Calculated properties

compound  space group  case  theory  result
Au3PdY2  Pmm2  -  r²SCAN  mean net atomic charge of Y from Bader analysis 1.83 e; mean net atomic charge of Pd from Bader analysis -0.84 e; mean net atomic charge of Au from Bader analysis -0.94 e
BaMn2PSb  I4mm  spins alternating (001) planes  GGA-PBEsol  magnetization M 0.00 μB per atom